DFT results

crystal	space group	theory	result
tin(II) sulfide (SnS)	No. 62	HSE06+D3	unit cell volume (Z = 4) 184.5 Å³
intermetallic Ca$_3$Au$_8$	No. 229	r²SCAN	unit cell volume (44 atoms) 984.9 Å³
RuPo2	Pa-3	r²SCAN	unit cell volume (Z = 4) 299.5 Å³; volume per atom 24.96 Å³
Ti$_2$InC MAX phase	-	GGA-PBE	unit cell volume (8 atoms) 122.1 Å³
titanium nitride bromide (TiNBr)	No. 166	MACE-MPA-0+D3(BJ) (machine-learned potential)	unit cell volume (hexagonal axes) 303.0 Å³; number of formula units Z 6
La3Rh2Si3	Cmcm	r²SCAN	unit cell volume 716.5 Å³; number of atoms in the cell 32
Zn$_2$SbBr$_2$	No. 4	r²SCAN	unit cell volume 550.4 Å³; number of formula units Z 4; volume per atom 27.52 Å³
intermetallic SrScPt$_2$Ga$_2$	No. 164	GGA-PBEsol	unit cell volume (Z = 1) 121.0 Å³
magnesium hydride (MgH$_2$)	No. 225	PET-OMAD-S (machine-learned potential)	unit cell volume (Z = 4) 105.2 Å³
Al2SiS	I-42d	PET-OMAD-S (machine-learned potential)	unit cell volume (Z = 4) 344.2 Å³
intermetallic Fe$_4$PdPt$_{15}$	No. 123	r²SCAN	unit cell volume (20 atoms) 295.0 Å³
intermetallic Ru$_4$NiAl$_5$	No. 12	PET-OMat-S (machine-learned potential)	unit cell volume 265.1 Å³; number of atoms in the cell 20
intermetallic RhCoAl$_2$	No. 123	GGA-PBEsol	unit cell volume 49.32 Å³; number of formula units Z 1; volume per atom 12.33 Å³
intermetallic MoNiSn	No. 194	GGA-PBEsol	unit cell volume 90.78 Å³; number of formula units Z 2
intermetallic BaSn$_2$	No. 62	GGA-PBEsol	unit cell volume 820.2 Å³; number of atoms in the cell 24; volume per atom 34.17 Å³
niobium tin gold carbide (Nb$_8$Sn$_3$AuC$_4$)	No. 44	GGA-PBEsol	unit cell volume 490.1 Å³; number of atoms in the cell 32
monticellite (CaMgSiO4)	Pnma	BEEF-vdW	unit cell volume (28 atoms) 353.6 Å³
ZrTi7N8	Fm-3m	r²SCAN	unit cell volume 629.1 Å³; number of atoms in the cell 64; volume per atom 9.830 Å³
Ag3Cu3Sn2	Pmmm	PET-OMat-S (machine-learned potential)	unit cell volume (8 atoms) 136.5 Å³; volume per atom 17.06 Å³
LiIn2PaTe4	P2/m	r²SCAN+rVV10	unit cell volume 254.5 Å³; number of atoms in the cell 8
MgMn(BO$_3$)$_2$	No. 148	r²SCAN+U	unit cell volume (hexagonal axes, Z = 3) 261.9 Å³
intermetallic VFe$_2$NiPt$_2$	No. 107	SevenNet-0 (machine-learned potential)	unit cell volume (24 atoms) 315.2 Å³; volume per atom 13.13 Å³
Pd6CuTe	C2/m	r²SCAN	unit cell volume (16 atoms) 245.8 Å³
SnSi$_4$Ge$_2$C$_3$	No. 8	optB88-vdW	unit cell volume 313.6 Å³; number of atoms in the cell 20; volume per atom 15.68 Å³